compound	symmetry	theory	lowest optical vibration [cm⁻¹]	highest vibration at Γ, without the longitudinal shift [cm⁻¹]	frequency of Y in step with its own copies [cm⁻¹]
Tb5YN4	P-3m1	r2SCAN meta-GGA	31	515	47